When Na2HfReO6 [I4/m] is calculated with r²SCAN, the wavelength of the reflectance dip is 720 nm and the reflectance at the dip minimum is 1 %.
We ran r²SCAN on Rh2PtGe4 [#12] and found that its N(EF) including spin-orbit coupling is 0.34 per eV per atom.